Computed values

[DFT-PBEsol] orthorhombic AlMg2Li3Y3La3 (space group Imm2, orthorhombic), using the La3Y3Zn3Mg2Al cell parameters: lowest q = 0 optical phonon frequency ν_opt (minus sign if imaginary) = 43.83 cm⁻¹
[r²SCAN+D3(BJ)] orthorhombic SiS2 (space group Ibam), +3% uniaxial strain along [100], other dimensions held: lowest q = 0 optical phonon frequency ν_opt (minus sign if imaginary) = 70.50 cm⁻¹